Calculated properties

With r2SCAN+U, we obtain for SrTi3(BO3)4 (C2) a valence-band separation Ev1 − Ev2 within the VBM spin channel of 0.00 eV.
With r²SCAN, we obtain for AuCr2HS4 (P-6m2) a valence-band separation Ev1 − Ev2 within the VBM spin channel of 0.00 eV.
With r²SCAN, we obtain for Sr6ZnTc2O12 (No. 12) a valence-band separation Ev1 − Ev2 within the VBM spin channel of 0.00 eV.
Calculations on Na2CuHgBr6 (No. 1) with r2SCAN+rVV10 yield a valence-band separation Ev1 − Ev2 within the VBM spin channel of 0.18 eV.
With r2SCAN+rVV10, we obtain for KLiReBr6 (P-31c) a valence-band separation Ev1 − Ev2 within the VBM spin channel of 0.00 eV.
Calculations on Cu2NiGeO4 (No. 10) with r2SCAN+U yield a valence-band separation Ev1 − Ev2 within the VBM spin channel of 0.09 eV.
Calculations on MnFe3(PO4)4 (No. 6) with r2SCAN+U yield a valence-band separation Ev1 − Ev2 within the VBM spin channel of 0.40 eV.
With r2SCAN+U, we obtain for Ag2NiMnO4 (No. 10) a valence-band separation Ev1 − Ev2 within the VBM spin channel of 0.99 eV.
Calculations on PuO(CO3) (No. 194) with r²SCAN yield a valence-band separation Ev1 − Ev2 within the VBM spin channel of 0.00 eV.
Calculations on TmMoO4 (No. 15) with r2SCAN+U yield a valence-band separation Ev1 − Ev2 within the VBM spin channel of 0.01 eV.
Calculations on Sr2NiMoO6 (strontium nickel molybdate) (No. 14) with r2SCAN+U yield a valence-band separation Ev1 − Ev2 within the VBM spin channel of 0.00 eV.
Calculations on Ga2AlCrS6 (No. 15) with r²SCAN yield a valence-band separation Ev1 − Ev2 within the VBM spin channel of 0.00 eV.
With r2SCAN+U, we obtain for Sr3FeSbO7 (No. 107) a valence-band separation Ev1 − Ev2 within the VBM spin channel of 0.66 eV.
With r²SCAN, we obtain for Mg2RuO4 (No. 91) a valence-band separation Ev1 − Ev2 within the VBM spin channel of 0.00 eV.
With r2SCAN+U, we obtain for LiCrGeO4 (No. 74) a valence-band separation Ev1 − Ev2 within the VBM spin channel of 0.40 eV.
With r2SCAN+U, we obtain for BiCo(PO4)2 (No. 164) a valence-band separation Ev1 − Ev2 within the VBM spin channel of 0.00 eV.
Calculations on Tl2YNpSe4 (No. 10) with r2SCAN+rVV10 yield a valence-band separation Ev1 − Ev2 within the VBM spin channel of 0.30 eV.
With r2SCAN+rVV10, we obtain for Cs2PaUSe6 (No. 225) a valence-band separation Ev1 − Ev2 within the VBM spin channel of 0.00 eV.
Calculations on CeMgInBr6 (No. 163) with r2SCAN+U yield a valence-band separation Ev1 − Ev2 within the VBM spin channel of 0.00 eV and a ΔE to VB top of opposite spin of 0.15 eV.
Calculations on piemontite (Ca2MnAl2Si3O12(OH)) with r2SCAN+U yield a valence-band separation Ev1 − Ev2 within the VBM spin channel of 0.00 eV.
With r2SCAN+rVV10, we obtain for NaCmTe2 (No. 166) a valence-band separation Ev1 − Ev2 within the VBM spin channel of 0.00 eV.
With r²SCAN, we obtain for AgVS2 (P-6m2) a valence-band separation Ev1 − Ev2 within the VBM spin channel of 0.53 eV.
Calculations on FrMnBr3 (No. 194) with r2SCAN+U+rVV10 yield a valence-band separation Ev1 − Ev2 within the VBM spin channel of 0.00 eV.
Calculations on 3R-niobium(IV) sulfide with r2SCAN+rVV10 yield a valence-band separation Ev1 − Ev2 within the VBM spin channel of 0.29 eV.
With r2SCAN+U, we obtain for Na4AlCr3O8 (No. 166) a valence-band separation Ev1 − Ev2 within the VBM spin channel of 0.03 eV.
With r2SCAN+U, we obtain for RbFe(SO4)2 (No. 12) a valence-band separation Ev1 − Ev2 within the VBM spin channel of 0.07 eV.
Calculations on CaAgF6 (No. 12) with r²SCAN yield a valence-band separation Ev1 − Ev2 within the VBM spin channel of 0.82 eV.
With r²SCAN, we obtain for FrIrTeO6 (No. 74) a valence-band separation Ev1 − Ev2 within the VBM spin channel of 0.02 eV.
Calculations on Ba2FeScO5 (P21/m) with r2SCAN+U yield a valence-band separation Ev1 − Ev2 within the VBM spin channel of 0.05 eV.
With r²SCAN, we obtain for K2Li2PuO4 (C2/m) a valence-band separation Ev1 − Ev2 within the VBM spin channel of 0.04 eV.
With r²SCAN, we obtain for CsCrP2S7 (No. 5) a valence-band separation Ev1 − Ev2 within the VBM spin channel of 0.06 eV.
With r2SCAN+U, we obtain for NaCeP2O7 (Pnma) a valence-band separation Ev1 − Ev2 within the VBM spin channel of 0.00 eV and a ΔE to VB top of opposite spin of 2.36 eV.